DFT results

* Mo16FeNi31 (space group Fmm2, No. 42): DFT-PBEsol cell volume V (Z = 4) 2283 Å³, volume per atom 11.89 Å³
* YGaN2 (space group P3m1, No. 156): DFT-r2SCAN unit cell volume (8 atoms) 118.1 Å³
* ScMg3 (space group Pm-3m, No. 221): AM05 volume of the unit cell 90.40 Å³, number of formula units Z 1
* B4AsP3 (space group P-43m, No. 215): DFT-r2SCAN cell volume (Z = 1) 97.20 Å³
* ScAlN2 (space group R-3m): DFT-PBEsol cell volume V (hexagonal axes) 116.9 Å³, number of atoms in the cell 12, volume per atom 9.738 Å³
* Ru8Si (space group I4/mmm, No. 139): DFT-PBEsol cell volume (Z = 2) 239.6 Å³
* V2W3C2N3 (space group P-6m2): MACE-MPA-0 (machine-learned potential) cell volume V (10 atoms) 95.91 Å³
* Ge5Si7 (space group Cm, No. 8): GFN1-xTB (tight binding) volume of the unit cell 550.1 Å³, number of formula units Z 2
* BAlIn2Sb2As2 (space group Amm2, No. 38): DFT-r2SCAN volume of the conventional unit cell (Z = 2) 414.8 Å³
* Pb5HgSeTe5 (space group P3m1, No. 156): GFN1-xTB (tight binding) unit-cell volume 346.9 Å³, number of atoms in the cell 12
* TlTaO3 (space group Fd-3m): DFT-r2SCAN volume of the unit cell 1212 Å³, number of formula units Z 16
* Ra2LaSbO6 (space group R-3, No. 148): PET-MAD-S 1.6 (machine-learned potential) unit cell volume (hexagonal axes, 30 atoms) 504.5 Å³